Simulation summary

| Crystal | Space group | Functional | Remark | Magnetic moment [μB/formula unit] |
|---|---|---|---|---|
| RuMn3S8 | R-3 | optB88-vdW | another spin order may be lower | 3.01 |
| L10 FeNi | P4/mmm | GGA-PBE | - | 3.27 |
| UO2Cl2 | Pnma | r²SCAN+rVV10 | - | 0.00 |
| Rb3AsTeS3 | Pnma | HSE | - | 0.00 |
| Y3Pt2Ga9 | Immm | r²SCAN | - | 0.00 |
| Cd$_{12}$GdLa$_{3}$ | P$\bar{6}$m2, no. 187 | GGA-PBEsol | another spin order may be lower | 7.21 |
| V$_{2}$CuAgO$_{6}$ | Cmcm, no. 63 | r²SCAN | - | 0.00 |
| OsMnTa$_{2}$ | Fm$\bar{3}$m, no. 225 | r²SCAN | - | 0.00 |